| Compound | Symmetry | Case | Method | S (900 K, doping 1e+18 cm⁻³) [μV/K] | S (900 K, doping 1e+19 cm⁻³) [μV/K] | S (900 K, doping 1e+20 cm⁻³) [μV/K] | S (900 K, doping 1e+21 cm⁻³) [μV/K] |
|---|---|---|---|---|---|---|---|
| orthorhombic Al₃LaSrO₇ | Cmm2 | conduction electrons | r2SCAN + spin-orbit coupling | -559 | -362 | -177 | -37 |